First-principles data

VWC (space group I-4m2) was studied in PET-MAD-S 1.6 (machine-learned potential), where its arithmetic mean of the Voigt and Reuss shear moduli equals 104.7 GPa, its isotropic Young's modulus in the Voigt–Reuss–Hill (VRH) scheme equals 275.8 GPa, its single-crystal elastic constant C11 equals 492.6 GPa, its single-crystal elastic constant C12 equals 179.1 GPa, its single-crystal elastic constant C13 equals 151.4 GPa and its single-crystal elastic constant C33 equals 351.7 GPa.

Within PBEsol+D3(BJ)+SOC, rock-salt CaTe (space group Fm-3m) (at 2 GPa) is found to have a computed minimum direct band gap of 2.087 eV.

Within DFT-PBE, SrGaSn (space group P63mc) is found to have a ΔEf of -0.52 eV/atom.

Within DFT-r2SCAN, double perovskite La2MgSnO6 is found to have an incompressibility of 148 GPa.

Li3LaAs2 (space group P-3m1) was studied in r2SCAN+rVV10, where its D_calc equals 4.49 g/cc, its decomposition energy ΔEd (compound minus competing phases) equals -22 meV per atom and its atomisation energy per atom equals 3.71 eV/atom.

Within DFT-HSE06, sulvanite-type Cu3VSe4 is found to have a computed smallest direct band-gap energy Eg,dir of 2.01 eV.

KNaMgTiO4 (space group I-4) was studied in DFT-r2SCAN, where its magnetization M equals 0.00 μ_B/atom.

Within DD-RSH-CAM with spin-orbit coupling, TlCaI3 (space group Cmcm) is found to have a computed bandgap of 4.49 eV.

Cu2AuVSe4 (space group P-42m) was studied in DFT-HSE06, where its computed bandgap equals 1.39 eV.

Within r2SCAN+U fit to orders, NaCrF4 (space group P21/c) is found to have a magnon band width W_mag (fit to spin configurations) of 2 meV, a Curie–Weiss temperature ΘCW from exchange parameters fitted to magnetic orderings of -11 K and a magnon speed from a fit to the energies of magnetic configurations of 0.9 km s⁻¹.

Within DFT-r2SCAN, zinc-blende MnTe is found to have a D_calc of 4.82 g/cc and an atomisation energy per atom of 3.34 eV/atom. Measurements on MnTe (P63/mmc) find a cohesive energy of 585 kJ/mol (heats of formation). Measurements on MnTe (hexagonal, P63/mmc) find a density of 6.2 g/cm³.

Within DFT (LDA), wulfenite (PbMoO4) (space group I41/a) is found to have a computed bandgap of 2.40 eV.

LiHfCoSn (space group F-43m) was studied in r2SCAN+rVV10, where its electron density-of-states effective mass equals 6.76 m0, its m*e along the lightest axis equals 1.96 m0, its largest principal value of the conduction-band effective mass tensor equals 1.96 m0, its energy separation to the next conduction band at the CBM equals 1.18 eV, its hole DOS mass equals 5.21 m0 and its mh* along the lightest direction equals 1.25 m0.

rock-salt SrTe (space group Fm-3m) was studied in DFT-PBEsol, where its cell length a equals 6.614 Å, its D_calc equals 4.941 g/cc, its average nearest-neighbour interatomic distance equals 3.307 Å and its average distance from Sr to its 6 nearest neighbors equals 3.307 Å. In the lab, it shows a = 6.66 Å (NaCl type, 298 K) and a density of 4.83 g/cm³ (rock-salt).

ZnTiN2 (space group I-42d) was studied in DFT-r2SCAN, where its magnetization M equals 0.00 μ_B/atom.

Within DFT-r2SCAN, Li10Sc3TeBr17 (space group P1) is found to have an electronic contribution to the dielectric constant of 3.58, a frequency of the lowest-lying optical mode of 44 cm⁻¹, a maximum phonon frequency ω_max at Γ (with NAC) of 339 cm⁻¹, a highest principal index of refraction of 1.92 and a maximum principal value of the scandium Born effective charge tensor of 4.21 e.

ScGaAlN3 (space group I4mm) was studied in DFT-PBEsol, where its Debye temperature (elastic) equals 842.6 K.

NiFe2S4 (space group Imma) was studied in DFT-r2SCAN, where its D_calc equals 4.20 g/cc, its decomposition energy ΔEd (compound minus competing phases) equals -6 meV per atom, its atomisation energy per atom equals 4.22 eV/atom and its D(EF) equals 0.17 per eV per atom.

LiAl2Br6Cl (space group P21) was studied in r2SCAN+rVV10, where its incompressibility equals 10 GPa.

Fe4ZnB4 (space group Pmmn) was studied in DFT-r2SCAN, where its ΔEf equals -0.22 eV/atom.

Within DFT-PBEsol, 6H-SiC (+1.6% biaxial strain in the (11-20) plane) is found to have a lowest Γ-point phonon frequency excluding acoustic modes (imaginary reported as negative) of 137.6 cm⁻¹, an average lattice thermal conductivity at 300 K of 297.4 W/(m·K), a 300 K lattice thermal conductivity (LTC) transverse to the c axis of 339.5 W/(m·K), a c-axis lattice thermal conductivity at 300 K of 213.1 W/(m·K) and an isotropic average of the lattice thermal conductivity tensor at 300 K in the absence of isotopic disorder of 330.6 W/(m·K). Experimentally, SiC (6H, P63mc) has a thermal conductivity of 4.9 W/(cm K) (single crystal, in the basal plane, 300 K, n-type, N impurity 1e17 per cm3, longitudinal heat flow). Experimentally, unstrained SiC (6H, P63mc) has a thermal conductivity of 5 W/(cm K) and a thermal conductivity of 273 W/(m K) (single crystal, along c, 300 K, semi-insulating).

YGaN2 (space group P-4m2) (-0.75% uniaxial strain along [001]) was studied in DFT-PBE, where its computed bandgap equals 0.38 eV.

Within DFT (LDA), wurtzite HgS is found to have a lowest Γ-point phonon frequency excluding acoustic modes (imaginary reported as negative) of 24.33 cm⁻¹.

LaAuGa (space group I41md) was studied in DFT-r2SCAN, where its magnetization M equals 0.00 μ_B/atom.